Simulation summary

Crystal & Space group & Method & Result \\
\hline
BaPtAu4 & Cmmm & GGA-PBEsol & cell volume V 249.7 Å³; number of atoms in the cell 12 \\
Y2CuZn7 & P-4m2 & r²SCAN & cell volume V (Z = 1) 174.4 Å³ \\
orthorhombic Ru$_{6}$Sn$_{5}$P & Immm, No. 71 & HSE & cell volume V 376.4 Å³; number of formula units Z 2 \\
hexagonal BaAlGe & P-6m2, No. 187 & vdW-DF2 & cell volume V (Z = 1) 93.27 Å³; volume per atom 31.09 Å³ \\
cubic NaSn$_{2}$S$_{4}$ & Fd-3m, No. 227 & r2SCAN+rVV10 & cell volume V 1347 Å³; number of atoms in the cell 56; volume per atom 24.06 Å³ \\
trigonal VHf$_{3}$S$_{4}$Te$_{4}$ & P3m1, No. 156 & r2SCAN+rVV10 & cell volume V 308.9 Å³; number of atoms in the cell 12 \\
Ca3Cd8 & Immm & r²SCAN & cell volume V 548.9 Å³; number of atoms in the cell 22 \\
Sr2RhHg & Fm-3m & GGA-PBEsol & cell volume V 412.3 Å³; number of atoms in the cell 16 \\
rhombohedral In$_{5}$Al$_{2}$As$_{5}$Sb$_{2}$ & R3m, No. 160 & GGA-PBEsol & cell volume V (hexagonal axes, Z = 3) 1192 Å³ \\
zinc-blende GaP & F-43m & AM05 & cell volume V (8 atoms) 164.0 Å³; volume per atom 20.50 Å³ \\
L10 VRh & - & r²SCAN & cell volume V (Z = 1) 26.80 Å³ \\
rutile TiO2 & P42/mnm & SCAN+rVV10 & cell volume V 62.19 Å³; number of formula units Z 2; volume per atom 10.36 Å³ \\
orthorhombic InVF$_{6}$ & Imma, No. 74 & r2SCAN+U & cell volume V (Z = 4) 621.1 Å³; volume per atom 19.41 Å³ \\
orthorhombic PtPd & Pmmn, No. 59 & rev-vdW-DF2 & cell volume V (Z = 2) 60.50 Å³ \\
orthorhombic Fr$_{9}$BiSb$_{2}$ & Immm, No. 71 & PET-MAD-S 1.6 (machine-learned potential) & cell volume V (24 atoms) 1364 Å³ \\
orthorhombic La$_{4}$Y$_{4}$SnGe$_{3}$S$_{2}$ & Amm2, No. 38 & MACE-MPA-0 (machine-learned potential) & cell volume V 825.1 Å³; number of formula units Z 2 \\